Computed values

At the LDA level, TiMo3 [Cmmm, No. 65] shows a cell volume V of 119.8 Å³ and a number of atoms in the cell of 8.

According to r²SCAN-L, Hf4AlC2As [P-6m2, No. 187] has a unit cell volume (8 atoms) of 129.4 Å³ and a volume per atom of 16.18 Å³.